Compound & Symmetry & Functional & Remark & Pugh ratio (K/G) & Speed of longitudinal sound waves [km/s] & Speed of sound (transverse waves) [km/s] & Average speed of sound [km/s] & θ_D [K] & Lower limit of lattice thermal conductivity [W m⁻¹ K⁻¹] & expt. \\
\hline
In3AsSe3 & Pmn21 & r2SCAN+rVV10 & - & 2.09 & 3.13 & 1.69 & 1.89 & 183 & 0.38 & - \\
ordered MoTe1.5Se0.5 & P3m1 & r2SCAN+rVV10 & - & 1.36 & 3.35 & 2.04 & 2.26 & 232 & 0.49 & - \\
CsSrP & P4/nmm & r2SCAN+rVV10 & - & 2.33 & 3.06 & 1.60 & 1.79 & 158 & 0.31 & - \\
SrTi2F10 & C2/c & DFT-r2SCAN & - & 2.29 & 4.84 & 2.54 & 2.84 & 361 & 1.0 & - \\
SrCa3Ge2 & Pmc21 & DFT-r2SCAN & - & 1.59 & 4.53 & 2.65 & 2.94 & 284 & 0.58 & - \\
BaMg9Al3 & C2/m & DFT-r2SCAN & metallic, and in good metals electrons carry most of the heat & 1.39 & 5.88 & 3.57 & 3.94 & 412 & 0.89 & - \\
La2YFeBi & P4/mmm & r2SCAN+rVV10 & metallic, and in good metals electrons carry most of the heat & 1.53 & 3.80 & 2.24 & 2.49 & 245 & 0.50 & - \\
V4SiTe4 & Pbam & r2SCAN+rVV10 & - & 1.45 & 2.98 & 1.78 & 1.97 & 206 & 0.45 & - \\
C14H18MgO6 & P21/c & r2SCAN+rVV10 & - & 1.27 & 4.27 & 2.65 & 2.92 & 424 & 1.3 & - \\
La2Pd4CuAl3 & P-4m2 & DFT-r2SCAN & metallic, and in good metals electrons carry most of the heat & 5.28 & 4.23 & 1.64 & 1.86 & 206 & 0.58 & - \\
SrLaCoO4 & I4mm & r2SCAN+U & - & 1.74 & 6.62 & 3.77 & 4.19 & 535 & 1.4 & - \\
Ca6LaZn2 & C2/m & DFT-r2SCAN & metallic, and in good metals electrons carry most of the heat & 1.82 & 3.82 & 2.15 & 2.40 & 219 & 0.43 & - \\
Cu2B2SeS3 & C2 & DFT-r2SCAN & - & 1.80 & 6.64 & 3.75 & 4.17 & 507 & 1.3 & - \\
Sr2LaRh9 & R-3m & DFT-r2SCAN & metallic, and in good metals electrons carry most of the heat & 3.01 & 4.58 & 2.20 & 2.47 & 280 & 0.72 & - \\
Y2NiRuGa4 & Amm2 & DFT-r2SCAN & metallic, and in good metals electrons carry most of the heat & 2.71 & 4.52 & 2.25 & 2.52 & 288 & 0.74 & - \\
LaY3S4 & Pm-3m & DFT-r2SCAN & metallic, and in good metals electrons carry most of the heat & 2.11 & 5.58 & 3.01 & 3.35 & 355 & 0.81 & - \\
Ag2InGaTe4 & I-4 & r2SCAN+rVV10 & - & 3.06 & 3.36 & 1.60 & 1.80 & 170 & 0.36 & - \\
Tl4SnS4 & P21/c & r2SCAN+rVV10 & - & 2.46 & 2.38 & 1.22 & 1.37 & 134 & 0.29 & - \\
C6H6CdN4 & P-1 & r2SCAN+rVV10 & - & 2.00 & 3.12 & 1.71 & 1.90 & 248 & 0.69 & - \\
Ba5In5O12 & P-1 & DFT-r2SCAN & metallic, and in good metals electrons carry most of the heat & 2.44 & 4.89 & 2.52 & 2.82 & 327 & 0.84 & - \\
ScCu2Si & Cmcm & DFT-r2SCAN & metallic, and in good metals electrons carry most of the heat & 1.96 & 6.10 & 3.36 & 3.75 & 458 & 1.2 & - \\
Ag2RhF8 & C2/m & DFT-r2SCAN & - & 3.05 & 3.26 & 1.56 & 1.75 & 218 & 0.62 & - \\
Hf2CuAg3 & P4mm & DFT-r2SCAN & metallic, and in good metals electrons carry most of the heat & 4.01 & 3.91 & 1.69 & 1.91 & 219 & 0.60 & - \\
Sr2MgPt2Sn3 & Cm & DFT-r2SCAN & metallic, and in good metals electrons carry most of the heat & 1.75 & 3.59 & 2.05 & 2.27 & 233 & 0.51 & - \\
HgCdTe2 & Cm & r2SCAN+rVV10 & - & 3.30 & 2.97 & 1.38 & 1.55 & 142 & 0.30 & - \\
Nb3V4Sn2 & P-3m1 & DFT-r2SCAN & metallic, and in good metals electrons carry most of the heat & 1.99 & 5.53 & 3.04 & 3.39 & 393 & 0.98 & - \\
LaCr6S8 & R-3 & DFT-r2SCAN & - & 1.76 & 5.28 & 3.00 & 3.34 & 375 & 0.90 & - \\
ScPt & Pnma & DFT-r2SCAN & metallic, and in good metals electrons carry most of the heat & 3.33 & 4.12 & 1.91 & 2.15 & 242 & 0.63 & ScPt (CsCl type, Pm-3m): Debye temperature 227 K (calorimetric, extrapolated to 0 K) \\
NaSmS2 & R-3m & DFT-r2SCAN & - & 1.51 & 4.60 & 2.73 & 3.02 & 313 & 0.68 & - \\
Sc6CrS8 & I4/mmm & DFT-r2SCAN & metallic, and in good metals electrons carry most of the heat & 1.57 & 7.09 & 4.16 & 4.61 & 518 & 1.2 & - \\
C20H20Cl2CoN4O10 & P-1 & r2SCAN+rVV10 & - & 2.55 & 4.14 & 2.10 & 2.36 & 327 & 1.0 & - \\
La2MgS4 & Pnma & r2SCAN+rVV10 & - & 3.08 & 4.74 & 2.26 & 2.54 & 249 & 0.56 & - \\